DFT results

[r2SCAN meta-GGA] GdYCu2O4 in R-3m: total spin moment = 0.00 μB per formula unit
[r²SCAN+U] FeMo3O6 in Pc (remark: the magnetic order is undecided): total spin moment = 0.00 μB per formula unit
[r2SCAN meta-GGA] Ga7Pt3 in Im-3m: total magnetic moment = 0.00 μB per formula unit
[r2SCAN meta-GGA] Ca3N3Sn in R-3: net magnetic moment = 0.00 μB/formula unit